First-principles data

Task: estimate the GGA-PBEsol result for a neutral phosphorus-on-nickel antisite (P_Ni) (11-fold site) in FeNi5P (space group P4/mmm) (28-atom cell, from the pure elements).
Answer: defect formation enthalpy ΔH_f 0.63 eV

Task: estimate the WC result for a neutral carbon vacancy defect (Va_C) (site 2 of 2) in C3V4 (space group Cmmm) (28-atom cell, V-rich) (remark: doubtful: it includes the strain energy of another functional's geometry).
Answer: defect formation enthalpy ΔH_f -0.54 eV

Task: estimate the r²SCAN+U result for a neutral lithium vacancy defect (Vac_Li) in Cs4F12Fe2KLi (space group R-3m) (Li-rich).
Answer: defect formation enthalpy ΔH_f 6.00 eV

Task: estimate the HSE result for a neutral zinc vacancy defect (Vac_Zn) in Ge2O6SnZn (space group R3) (40-atom cell, from the pure elements) (remark: doubtful: it includes the strain energy of another functional's geometry).
Answer: defect formation enthalpy ΔH_f 0.52 eV

Task: estimate the r²SCAN result for a neutral molybdenum vacancy defect (Vac_Mo) in lacunar spinel AlMo4S8 (space group F-43m) (Mo-rich).
Answer: defect formation enthalpy ΔH_f 2.91 eV

Task: estimate the r²SCAN result for a neutral hydrogen interstitial defect (H_i) in Cl6MnNi (space group P-31m) (24-atom cell, from the pure elements) (remark: doubtful: it includes the strain energy of another functional's geometry).
Answer: defect formation enthalpy ΔH_f -0.36 eV

Task: estimate the GGA-PBEsol result for a neutral arsenic vacancy defect (Vac_As) in AsCs2Te3 (space group P21/c) (24-atom cell, from the pure elements).
Answer: defect formation enthalpy ΔH_f 0.52 eV

Q: What does rev-vdW-DF2 give for a neutral Sn interstitial in La8Sn5P (space group I-4) (28-atom cell, from the pure elements) (remark: doubtful: it includes the strain energy of another functional's geometry)?
A: The defect formation enthalpy ΔH_f is 0.97 eV.

Q: What does r²SCAN+U give for a neutral O vacancy in orthorhombic LaTiO3 (space group Pnma) (site 4c at 0.49 0.25 0.58, O-rich)?
A: The defect formation enthalpy ΔH_f is 6.52 eV.

Task: estimate the HSE result for a neutral Se-on-Te antisite (site 5 of 5) in a sheet of In2Ga4Te5Se (36-atom cell, from the pure elements).
Answer: defect formation enthalpy ΔH_f -0.36 eV

Task: estimate the HSE result for a neutral vanadium-on-titanium antisite in NbTiV4 (space group F-43m) (24-atom cell, from the pure elements) (remark: doubtful: it includes the strain energy of another functional's geometry).
Answer: defect formation enthalpy ΔH_f 0.06 eV

Q: What does AM05 give for a neutral argon interstitial defect (Ar_i) in AgF6SnTl (space group P312) (27-atom cell, from the pure elements) (remark: doubtful: it includes the strain energy of another functional's geometry)?
A: The defect formation enthalpy ΔH_f is 0.67 eV.

Task: estimate the GGA-PBEsol result for a neutral hafnium vacancy defect (Vac_Hf) in HfNi5Sc4 (space group P4/mmm) (40-atom cell, from the pure elements).
Answer: defect formation enthalpy ΔH_f 2.83 eV

Q: What does r²SCAN give for a neutral Cr vacancy in Cr3PdN (space group P-4m2) (site 2g at 0 0.5 0.47, Cr-rich)?
A: The defect formation enthalpy ΔH_f is 1.75 eV.

Task: estimate the mBEEF result for a neutral tellurium self-interstitial (Te_i) in BiLi2Te4Y (space group P2/m) (32-atom cell, from the pure elements) (remark: doubtful: it includes the strain energy of another functional's geometry).
Answer: defect formation enthalpy ΔH_f 1.32 eV

Task: estimate the r²SCAN result for a neutral indium vacancy defect (Vac_In) in AlInRhZr7 (space group P4/mmm) (In-rich).
Answer: defect formation enthalpy ΔH_f 3.83 eV

Q: What does r²SCAN give for a neutral oxygen vacancy defect (Vac_O) in Ba3Ir2O9Sr (space group C2/c) (site 8f at 0.04 0.18 0.1, O-rich)?
A: The defect formation enthalpy ΔH_f is 2.54 eV.

Q: What does r²SCAN+rVV10+SOC give for a neutral molybdenum vacancy defect (Vac_Mo) (next to 1 Mo and 11 Pd) in Mo3Pd13 (space group Amm2) (32-atom cell, Mo-rich) (remark: doubtful: it includes the strain energy of another functional's geometry)?
A: The defect formation enthalpy ΔH_f is 1.66 eV.

Task: estimate the r²SCAN result for a neutral molybdenum-on-palladium antisite (Mo_Pd) in MoPd12 (space group Im-3) (26-atom cell, Pd-rich).
Answer: defect formation enthalpy ΔH_f 0.02 eV

Task: estimate the HSE result for a neutral Au-on-Pt antisite in Ba6Pt2Au (space group P-31m) (27-atom cell, from the pure elements) (remark: doubtful: it includes the strain energy of another functional's geometry).
Answer: defect formation enthalpy ΔH_f 0.76 eV

Q: What does r²SCAN give for a neutral Fe vacancy in FeNiP (space group P-62m) (Fe-rich)?
A: The defect formation enthalpy ΔH_f is 0.13 eV.

Q: What does r²SCAN give for a neutral oxygen vacancy defect (Vac_O) in Be3O4Zn (space group I-42m) (O-rich)?
A: The defect formation enthalpy ΔH_f is 6.00 eV.

Task: estimate the HSE result for a neutral Ga-on-In antisite (site 2 of 5) in In5Ga3P6As2 (space group Pm) (32-atom cell, from the pure elements) (remark: doubtful: it includes the strain energy of another functional's geometry).
Answer: defect formation enthalpy ΔH_f -0.21 eV

Task: estimate the r²SCAN+SOC result for a neutral rhodium vacancy defect (Vac_Rh) in La2RhSi3 (space group P6/mmm) (24-atom cell, from the pure elements).
Answer: defect formation enthalpy ΔH_f 2.24 eV

Q: What does r²SCAN give for a neutral lead vacancy defect (Vac_Pb) in Au3NiPb4Y4 (space group P-43m) (Pb-rich)?
A: The defect formation enthalpy ΔH_f is 2.84 eV.

Q: What does r²SCAN give for a neutral C vacancy in Ta3AlC2 (space group P63/mmc) (C-rich)?
A: The defect formation enthalpy ΔH_f is 1.75 eV.

Q: What does r²SCAN give for a neutral Ca vacancy in Ca4PtO6 (space group R-3c) (site 6a at 0 0 0.25, Ca-rich)?
A: The defect formation enthalpy ΔH_f is 7.08 eV.

Task: estimate the LDA result for a neutral nickel vacancy defect (Vac_Ni) in Ni4P2Zr (space group P42/mnm) (28-atom cell, from the pure elements) (remark: doubtful: it includes the strain energy of another functional's geometry).
Answer: defect formation enthalpy ΔH_f 1.53 eV

Task: estimate the r²SCAN result for a neutral Cu vacancy in chalcopyrite CuGaS2 (space group I-42d) (Cu-rich).
Answer: defect formation enthalpy ΔH_f 0.60 eV

Task: estimate the r²SCAN result for a neutral nitrogen vacancy defect (Vac_N) in InN3Sc4 (space group P63/mmc) (N-rich).
Answer: defect formation enthalpy ΔH_f 4.75 eV

Q: What does r²SCAN give for a neutral antimony vacancy defect (Vac_Sb) in titanium diantimonide (space group I4/mcm) (Sb-rich)?
A: The defect formation enthalpy ΔH_f is 2.18 eV.

Task: estimate the MACE-MPA-0 (machine-learned potential) result for a neutral selenium vacancy defect (Vac_Se) (site 1 of 3) in PtSc6Se5 (space group C2/m) (36-atom cell, from the pure elements).
Answer: defect formation enthalpy ΔH_f 3.81 eV